## U2As3Se (P4mm)
r2SCAN results
remark: the crystal is unstable
energy given off on taking up solid Fe: 0.33 eV per atom

## U₂CrN₃ (Immm, orthorhombic)
r2SCAN results
energy given off on taking up solid Fe: 0.00 eV per atom
mass that the first step takes up as Fe: 0.0 %